Calculated properties

double perovskite strontium aluminum tantalate [Fm-3m]
functional: derived from HSE06, and from the study of self-trapping (r²SCAN, with the carrier's self-interaction removed), with any spin-orbit correction
calculated E_g (incl. any SOC shift) − small electron polaron level depth: 3.81 eV